First-principles data

Rb(UO2)2(C2O4)2(OH)·2H2O in P21/m, #11 | r2SCAN+U | crystal density: 3.85 g cm⁻³
amorphous Ge32Sn11Se29Te28 | r2SCAN+rVV10 (remark: a learned potential made the glass) | volumetric mass density: 5.25 g cm⁻³
amorphous Ge26As22Te33.8Se18.2 | a learned potential | density (d): 4.891 g cm⁻³ | number density: 31.716 atoms/nm³ | average number of nearest neighbors per atom: 2.785
amorphous 28.6Ga2O3–57.1SnO2–14.3In2O3 (mol%) | r2SCAN+rVV10 (remark: a learned potential made the glass) | mass per unit volume: 6.232 g cm⁻³ | E-modulus: 126.262 GPa | cation coordination number (mean): 5.368 | average bond length: 2.029 Å | formation energy: -1.844 eV/atom
Cu51La49 metallic glass | DFT (r2SCAN) (remark: a learned potential made the glass) | mass per unit volume: 6.872 g cm⁻³ | formation energy: -0.076 eV/atom
Si3S4 in I-4m2, #119 | r2SCAN+rVV10 | crystal density: 2.42 g cm⁻³ | energy above the lowest-energy combination of other phases: 106 meV/atom | cohesive energy (E_coh): 4.36 eV/atom | total DOS at the Fermi energy: 0.03 per eV per atom
Y6ZnCdN2 in Pmma, #51, 2 + 2 superlattice | DFT (r2SCAN) | crystal density: 5.666 g cm⁻³ | mean distance to the closest neighbouring atom: 2.564 Å | unit-cell edge length a: 5.032 Å | lattice parameter b: 8.553 Å | c lattice constant: 10.07 Å | mean bond length at the Zn site for 8-fold coordination: 3.103 Å
CaNiF5 in C2/c | r2SCAN+U | crystal density: 3.37 g cm⁻³